First-principles data

crystal & space group & case & functional & remark & result \\
\hline
Mo3 Nb4 Ta2 W3 & No. 8 & - & rev-vdW-DF2 & doubtful: it includes the strain energy of another functional's geometry & formation energy per atom -0.08 eV atom⁻¹ \\
Be2 Eu2 O7 Si1 & No. 113 & - & DFT-r2SCAN & - & site-projected magnetic moment of Eu 5.96 μ_B \\
LiTaO3 & P-1 & holes & HSE06 + SOC & - & Seebeck coefficient (1e+18 cm⁻³ doping, 600 K) 787 μV K⁻¹; Seebeck coefficient (1e+19 cm⁻³ doping, 600 K) 589 μV K⁻¹; Seebeck coefficient (1e+20 cm⁻³ doping, 600 K) 391 μV K⁻¹; Seebeck coefficient (1e+21 cm⁻³ doping, 600 K) 198 μV K⁻¹ \\
La4 N2 Se3 & No. 15 & As substitutional on Se, 8f site at (0.12, 0.13, 0.54) & r2SCAN+rVV10 with HSE06 band edges & - & PL FWHM (300 K, electron capture, initial charge 0) 0.38 eV \\
TaTiSi2 & Pmc21 & 2 + 2 superlattice & DFT-HSE06 & - & near-Fermi-level density of states (DOS, window half-width ≈ 0.4 eV) 0.392 states/eV per atom \\
La1 O12 Ti4 Zn3 & No. 204 & - & DFT-r2SCAN & - & magnetic ordering temperature in the mean-field approximation 107 K; Θ_CW 107 K \\
Ga3 Na8 P6 Rb1 & No. 62 & - & r2SCAN shifted to the HSE06 gap & - & calculated absorption edge offset above E_g 0.27 eV; α_dir(589 nm) 8.8 per μm; photovoltaic efficiency limit of a 0.5 μm film from direct optical transitions 23.3 % \\
Al2 Na2 Se3 & No. 12 & - & r2SCAN shifted to the HSE06 gap & - & refractive index at 589 nm normal to the ab plane 2.39; refractive index along the a axis at 589 nm 2.45; n_b(589 nm) 2.45 \\
Bi2O3 & P-421c & interstitial Li & r2SCAN with HSE06 band edges & - & charge-state transition level (+1/0) referenced to the VBM 2.67 eV; charge-state transition level (+1/0) under the CBM 0.00 eV \\
Hf1 Pd1 Pt6 & No. 123 & - & DFT-r2SCAN & - & imaginary dielectric function ε_2 (interband only) at 3 eV 16; imaginary dielectric function ε_2 (interband only) at 5 eV 9.2 \\
SrPtCuGa2 & P4/nmm & (100) surface, ending in SrPtCuGa2 over SrPtCuGa2 & DFT-r2SCAN & - & scalar surface stress ½ Tr f (positive if tensile) 0.9 N/m \\
C15H14FeO4 & No. 9 & - & r2SCAN+rVV10 & - & principal component of the electric field gradient at the iron site 10.9 ×10²¹ V/m²; iron electric field gradient (EFG) asymmetry parameter 0.27 \\